{"compound": "ordered Ge0.2Si0.8C", "space_group": "I-4m2", "method": "r²SCAN", "softest optical mode frequency at q = 0 (negative if unstable) [cm-1]": 186.1, "average linear thermal expansion coefficient at room temperature [ppm/°C]": 2.434, "thermodynamic Grüneisen parameter γ_th at room temperature": 0.734, "isobaric heat capacity at room temperature [J/(mol K)]": 28.00, "entropy at 298.15 K [J/(mol K)]": 19.632}
{"compound": "Sc3SnO", "space_group": "Pm-3m", "method": "r²SCAN", "softest optical mode frequency at q = 0 (negative if unstable) [cm-1]": 145.7, "average linear thermal expansion coefficient at room temperature [ppm/°C]": 14.14, "thermodynamic Grüneisen parameter γ_th at room temperature": 2.064, "isobaric heat capacity at room temperature [J/(mol K)]": 120.05, "entropy at 298.15 K [J/(mol K)]": 155.95}